Computed values

C15 Laves phase TaV2, spin-orbit: if heavy by Eliashberg theory (on r2SCAN's linear response, with PBEsol's spin-orbit correction) → clean-limit coherence length (r2SCAN, with any SOC correction) 12 nm, r2SCAN Fermi-surface spread of the superconducting gap Δk, including any spin-orbit correction 39 %, λ × mean-squared phonon energy from r2SCAN (SOC correction included, if any) 483 meV²
PtRhTe3 in P63mc, no. 186, spin-orbit: if heavy by Eliashberg theory (on r2SCAN's linear response, with PBEsol's spin-orbit correction) → clean-limit coherence length (r2SCAN, with any SOC correction) 1314 nm, λ × mean-squared phonon energy from r2SCAN (SOC correction included, if any) 70 meV²
HfTiN2 in R-3m, no. 166 by Eliashberg theory (on r2SCAN's linear response, with PBEsol's spin-orbit correction) → clean-limit coherence length (r2SCAN, with any SOC correction) 50 nm, λ × mean-squared phonon energy from r2SCAN (SOC correction included, if any) 1081 meV², r2SCAN logarithmically averaged phonon energy ħω_log, with the spin-orbit coupling correction if any 26.6 meV